Simulation summary

When geikielite (MgTiO3) is calculated with r²SCAN, the percent change of axes for 1 percent of volume (a) is 0.28 and the percent change of axes for 1 percent of volume (c) is 0.44.

When Ir1 Mg1 O6 Sr2 (space group I4/m) is calculated with r²SCAN, the nearest neighbours (Ir–O) is 1.92 Å, the nearest neighbours (Mg–O) is 2.04 Å and the nearest neighbours (Sr–O) is 2.61 Å.